DFT results

AuNaSn (Pnma); DFT-r2SCAN; rigidity modulus 19.0 GPa; modulus of elasticity in tension 50.8 GPa; transverse contraction ratio 0.33; density 8.03 g cm⁻³; bulk modulus (K) 48.4 GPa; A^U 0.64
InLuPd6Sc3Y (Imm2); PET-MAD-S 1.6 (machine-learned potential); ΔEf -0.89 eV atom⁻¹
alpha-Ca(BH4)2 (Fddd); DFT-r2SCAN; frequency of the strongest IR mode 2447 cm-1; band strength A of the most intense IR absorption 918 km/mol; sum of infrared (IR) band intensities 4195 km/mol; maximum polar-mode LO frequency ωLO 2482 cm-1
NaLi2LaBr6 (R3); r²SCAN+rVV10 shifted to the HSE06 gap; refractive index perpendicular to the c axis at 589 nm 1.82; index of refraction for c-polarized light (589 nm) 1.81
Bi2La2O7 (P21); DFT-r2SCAN; E_hull 61 meV per atom; E_coh 5.23 eV atom⁻¹; density 7.77 g cm⁻³; formation energy with SOC -2.209 eV atom⁻¹
PPbRbS4 (Pnma); r²SCAN+rVV10; E_hull 0.0 meV per atom; E_coh 3.66 eV atom⁻¹; density 4.06 g cm⁻³; formation energy with SOC -0.796 eV atom⁻¹; vs observed: PPbRbS4 (phase not stated): density = 4.053 g/cm³ (153 K, X-ray density, below the 182-184 K transition)
Ba2PtZn (Amm2); DFT-r2SCAN; density 6.74 g cm⁻³; formation energy with respect to competing phases 43 meV per atom; E_coh 3.38 eV atom⁻¹; DOS at the Fermi level 0.67 per eV per atom
KO2Cl (Cmcm); HSE06+BSE; ground-state direct-exciton binding energy 3.308 eV; energy of the lowest optically active exciton 3.763 eV